Computed values

crystal & symmetry & case & method & frequency below which phonons contribute 50% of κ$_L$ in 100 nm grains [cm-1] & frequency below which phonons contribute 90% of κ$_L$ in 100 nm grains [cm-1] \\
\hline
matlockite-type BaClF & P4/nmm & at 600 K & r²SCAN & 58 & 151 \\
BaGaAlTe4 & P4/nbm & at 600 K & r2SCAN+rVV10 & 33 & 90 \\
Tb$_2$OS$_2$ & P2$_1$/c & temperature: 600 K & r²SCAN & 53 & 158 \\
beryllium metaphosphate & P2$_1$/c & temperature: 300 K & r²SCAN & 126 & 444 \\
VO(PO4) & P4/n & at 300 K & r2SCAN+rVV10 & 107 & 385 \\
SnIn$_2$SrO$_6$ & R-3 & temperature: 600 K & r²SCAN & 74 & 179 \\
PtGeSe4 & C2/m & at 600 K & r2SCAN+rVV10 & 67 & 127 \\
BaCuPO$_4$F & P2$_1$2$_1$2$_1$ & temperature: 300 K & r²SCAN & 51 & 162 \\